- C12H14N4NiO6 (space group No. 2): r²SCAN+rVV10 net magnetic moment μ 0.1 μ_B/atom